First-principles data

HfRuGe in Ima2 by GGA-PBEsol -> volume of the unit cell 571.9 Å³, number of formula units Z 12
AlBO₂F₂ in Pnma, no. 62 by PBE0 -> volume of the unit cell (Z = 4) 209.3 Å³, volume per atom 8.720 Å³